Computed values

In experiments on K2SiO3 (phase not stated), the density is 2.27 g/cm³. r²SCAN gives K2SiO3 (Cmcm) a density ρ of 2.59 g/cm³ and a cohesive energy E_c of 5.00 eV atom⁻¹.
r2SCAN+rVV10 predicts that CdBi2 (P-3m1) has a density ρ of 9.62 g/cm³, a cohesive energy E_c of 2.05 eV atom⁻¹ and a density of states at the Fermi level of 0.419 per eV per atom.
When Cu2MgSnSe4 (tetragonal, I-42m) is measured, the density is 5.197 g/cm³ (X-ray density). r²SCAN gives kesterite copper magnesium tin selenide a density ρ of 5.07 g/cm³, a ΔE vs. competing phases of 21 meV atom⁻¹ and a cohesive energy E_c of 3.47 eV atom⁻¹.
r2SCAN+rVV10 predicts that tetragonal AgHf3Te (P4/nmm) has a density ρ of 11.52 g/cm³, a cohesive energy E_c of 5.47 eV atom⁻¹ and a density of states at the Fermi level of 0.682 per eV per atom.
r²SCAN predicts that Fe4Pd (Fmmm) has a density ρ of 8.65 g/cm³, a ΔE vs. competing phases of 56 meV atom⁻¹, a cohesive energy E_c of 4.55 eV atom⁻¹ and a density of states at the Fermi level of 0.62 per eV per atom.
r2SCAN+rVV10 predicts that amorphous As12Te50S38 (remark: a learned potential made the glass) has a density ρ of 4.54 g/cm³.
r²SCAN predicts that HfTiCl6 (Fm-3m) has a density ρ of 3.040 g/cm³, a mean distance to the closest neighbouring atom of 2.446 Å, a cell length a of 9.863 Å and a mean Cl-site bond distance (CN = 2) of 2.466 Å.
r2SCAN+rVV10 gives monoclinic PbGeTe2 (Pm) a density ρ of 6.94 g/cm³, a ΔE vs. competing phases of 55 meV atom⁻¹ and a cohesive energy E_c of 3.27 eV atom⁻¹.
r²SCAN predicts that orthorhombic AlFeSi2 (Cmcm) has a density ρ of 4.50 g/cm³, a ΔE vs. competing phases of 66 meV atom⁻¹, a cohesive energy E_c of 4.56 eV atom⁻¹ and a density of states at the Fermi level of 0.37 per eV per atom.
r2SCAN+U gives monoclinic FeCuAgO4 (C2/m) a density ρ of 5.91 g/cm³ and a ΔE vs. competing phases of 115 meV atom⁻¹.
r²SCAN predicts that hexagonal Cd5La (P6/mmm) has a density ρ of 8.018 g/cm³, a mean distance to the closest neighbouring atom of 3.015 Å, a cell length a of 5.934 Å, a lattice constant c of 4.761 Å and a mean first-shell distance at the Cd site of 2.944 Å.
r²SCAN gives NiZnSi (P4/nmm) a density ρ of 6.13 g/cm³, a ΔE vs. competing phases of 106 meV atom⁻¹, a cohesive energy E_c of 3.84 eV atom⁻¹ and a density of states at the Fermi level of 0.38 per eV per atom.